Simulation summary

r2SCAN + SOC gives Ni$_{15}$PtGe$_4$ (P4/mmm) a spin magnetisation of 0.22 T. r2SCAN + SOC gives YCoNiSi$_2$ (I$\bar{4}$m2) a spin magnetisation of 0.20 T. r2SCAN + SOC gives CoRuS$_4$ (P2$_1$/c) a spin magnetisation of 0.13 T. r2SCAN + SOC predicts that MnNiRh$_4$Ga$_2$ (P4/mmm) has a spin magnetisation of 0.75 T. r2SCAN + SOC predicts that La$_2$Co$_5$Ga$_4$ (Fmmm) has a spin magnetisation of 0.22 T. r2SCAN + SOC predicts that MoCrGaC (P$\bar{6}$m2) has a spin magnetisation of 0.49 T. r2SCAN + SOC predicts that Cr4ZnGeC2 (P-6m2) has a spin magnetisation of 0.07 T. r2SCAN + SOC predicts that TaNi2Se6 (C2/m) has a spin magnetisation of 0.05 T. r2SCAN + SOC gives Ni$_2$PtCu$_5$ (I4/mmm) a spin magnetisation of 0.05 T. r2SCAN + SOC gives TaMo$_2$Fe$_9$ (R$\bar{3}$m) a spin magnetisation of 1.59 T. r2SCAN + SOC gives Cr$_3$MnAl$_2$ (P4mm) a spin magnetisation of 0.09 T. Experiment gives Cr5S6 (P-31c) a saturation moment per atom of 0.05 μB (ordered NiAs type, maximum value, in ferrimagnetic state above 158 K). r2SCAN + SOC predicts that trigonal Cr$_5$S$_6$ has a spin magnetisation of 0.22 T. r2SCAN + SOC predicts that MnFe$_2$Sn$_3$ (Cmmm) has a spin magnetisation of 0.79 T.